Calculations on Y2AsN3 (Cm) with HSE06 with spin-orbit coupling where it matters, at 300 K yield a density-of-states mass of the holes in HSE06 of 2.05 mₑ.